Calculations on Lu3Y2Ge3 in P6_3/mcm, #193 with r2SCAN, from the Fermi surface yield a mean plasma energy ħω_p of 1.73 eV.

With r2SCAN, from the Fermi surface, we obtain for Ir4CdB3 in Pmmm, #47 a mean plasma energy ħω_p of 5.23 eV.

Calculations on CsRuPt3P2 in P4/nmm with PBEsol, from the Fermi surface yield a mean plasma energy ħω_p of 3.12 eV.

With r2SCAN, from the Fermi surface, we obtain for PtTe in R-3m, #166 a mean plasma energy ħω_p of 4.82 eV.

With r2SCAN, from the Fermi surface, we obtain for pentatitanium trisilicide in P6_3/mcm, #193 a mean plasma energy ħω_p of 2.58 eV.

Calculations on SrInSn in P63mc with PBE, from the Fermi surface yield a mean plasma energy ħω_p of 3.25 eV.

Calculations on Pd2B in Pnnm, #58 with r2SCAN, from the Fermi surface yield a mean plasma energy ħω_p of 5.87 eV.

With r2SCAN, from the Fermi surface, we obtain for CaRh2B2 in Fddd, #70 a mean plasma energy ħω_p of 2.36 eV.

With r2SCAN+rVV10, from the Fermi surface, we obtain for thorium dicarbide in C2/c, #15 a mean plasma energy ħω_p of 4.86 eV.

With r2SCAN, from the Fermi surface, we obtain for KLuZn2Ge2 in P-3m1, #164 a mean plasma energy ħω_p of 2.19 eV.

With r2SCAN+rVV10, from the Fermi surface, we obtain for SrIn4PbTe2 in Cmcm, #63 a mean plasma energy ħω_p of 4.33 eV.

Calculations on Ir3PtB in P3m1, #156 with r2SCAN, from the Fermi surface yield a mean plasma energy ħω_p of 6.04 eV.